Calculated properties

At the DFT (r2SCAN) level, Ti3Ta3Sn2 intermetallic [Pmm2] shows a magnon bandwidth of 383 meV.

At the DFT (r2SCAN) level, Ba3Ga2SnSi [Imm2] shows a field gradient Vzz (Sn) of -8.31 ×10²¹ V/m², a field gradient's asymmetry (Sn) of 0.80, a field gradient Vzz (Si) of 2.67 ×10²¹ V/m² and a field gradient's asymmetry (Si) of 0.77.

At the DFT (r2SCAN) level, AlTiN [P-3m1] shows an energy of formation of -1.12 eV/atom.

At the r²SCAN+rVV10 level, a-Hf0.58La0.23Si0.14Al0.05O1.86 (remark: a learned potential made the glass) shows a harmonic heat capacity (100 K) of 0.137 J/(g K), a harmonic heat capacity (150 K) of 0.200 J/(g K), a harmonic heat capacity (200 K) of 0.249 J/(g K), a harmonic heat capacity (250 K) of 0.286 J/(g K), a harmonic heat capacity (300 K) of 0.313 J/(g K) and a harmonic heat capacity (400 K) of 0.349 J/(g K).

According to DFT (r2SCAN), BaEuCu2P2 (barium europium copper phosphide) [P-3m1] has a nearest neighbours (Cu–P) of 2.37 Å, a nearest neighbours (Eu–P) of 3.10 Å and a nearest neighbours (Ba–Cu) of 3.35 Å.

At the r²SCAN+rVV10 level, C8H10BaN4O8 [P-1] shows an elastic constant (C44) of 26.8 GPa, an elastic constant (C55) of 19.6 GPa, an elastic constant (C66) of 11.2 GPa, an elastic constant (C14) of -2.0 GPa, an elastic constant (C15) of 2.8 GPa and an elastic constant (C16) of -0.6 GPa.

According to r²SCAN+rVV10, C4H5F2NO2 [P2_1/c] has an electrons per atom (filled shells, C 2p) of 2.2, a band centre from the valence band top (filled shells, C 2p) of -5.59 eV, an electrons per atom (filled shells, H 1s) of 0.6, a band centre from the valence band top (filled shells, H 1s) of -5.19 eV, an electrons per atom (filled shells, O 2p) of 4.5 and a band centre from the valence band top (filled shells, O 2p) of -3.09 eV.

At the DFT (r2SCAN) level, Li4Ca3Mn2N6 (lithium calcium manganese nitride) [C2/m] shows a hole mass (at 2° from [10−1]) of 2.9 m_e, a hole mass (along b) of 7.3 m_e and a hole mass (at 3° from [101]) of 10 m_e.

According to hybrid DFT (HSE06), BaHBrCl [Pm] has a lowest optical phonon at the zone centre (negative if imaginary) of 43.33 cm⁻¹.

At the hybrid DFT (HSE06) level, a (0 0 1) slab of Sn2Zn2SbP3 [C2] (a half-occupied layer of Sb termination above Zn, from the bulk band edges) shows a surface electron affinity of 3.58 eV.

At the r²SCAN+U level, MnSrTeO6 [P312] shows a rms displacement at 298 K (O, c) of 0.091 Å and a rms displacement at 298 K (O, perpendicular to c) of 0.083 Å.

At the DFT (r2SCAN) level, AgInS2 (silver indium sulfide) [R-3m] shows a band edge's slope at 300 K (conduction edge at a fixed lattice) of 0.13 meV/K, a band edge's zero point shift (conduction edge at a fixed lattice) of -5 meV and a band edge's shift at 300 K (conduction edge at a fixed lattice) of 24 meV.

At the r²SCAN and r²SCAN+rVV10 level, Zn3In2Se6 (zinc indium selenide) [R3] shows a refractive indices for light polarised (across c) of 2.588 and a refractive indices for light polarised (along c) of 2.590.

According to r²SCAN+rVV10, C14H9Cl2NO [P2_1] has an energy above hull of 269 meV/atom, a cohesive energy of 5.25 eV/atom and a density of 1.59 g/cm³.

According to DFT (r2SCAN), MoRh2Pt intermetallic [Pmm2] has a volume of 14.5 Å³/atom.

According to r²SCAN+SOC, n-type conduction in KGaH4 (potassium gallium hydride) [Pnma] has a Seebeck coefficient at 600 K (doping 1e+18 per cm³) of -725 μV/K, a Seebeck coefficient at 600 K (doping 1e+19 per cm³) of -526 μV/K, a Seebeck coefficient at 600 K (doping 1e+20 per cm³) of -329 μV/K and a Seebeck coefficient at 600 K (doping 1e+21 per cm³) of -138 μV/K.